crystal	symmetry	case	functional	remark	cleavage energy [J/m2]
Ta$_2$GaBiSe$_8$	P2	2D sheet, N = 2 layers	PET-OMAD-S+D3(BJ) (machine-learned potential)	-	0.73
InGaS2	P-3m1	sheet, 2 layers	PBE+D3(BJ)	-	0.29
TiSSe	P-3m1	2D sheet, 1-layer	DFT (LDA)	doubtful: it includes the strain energy of another functional's geometry	0.25
BiSbSeTe2	R3m	sheet, 3 layers	PBE+D3(BJ)	-	0.45
Cd2PCl	P3m1	sheet, 3 layers	SevenNet-0+D3(BJ) (machine-learned potential)	-	0.25
InTe	R3m	2D sheet, 1-layer	PBE+D3(BJ)	-	0.31
SnPbO$_2$	Imma	2D sheet, 1-layer	rev-vdW-DF2	-	0.34
PbSe	Cmcm	2D sheet, N = 4 layers	rev-vdW-DF2	-	0.43
SnSSe	Cm	sheet, 1 layer	PBEsol+D3(BJ)	-	0.63
ordered In$_{0.5}$Ga$_{0.5}$Se	P6$_3$mc	2D sheet, 1-layer	PBE+D3(BJ)	-	0.30
Sb2Se3	Pnma	sheet, 1 layer	PET-OMAD-S+D3(BJ) (machine-learned potential)	-	0.90
CoC$_2$N$_2$S$_2$	C2/m	2D sheet, N = 2 layers	DFT (LDA)	-	0.19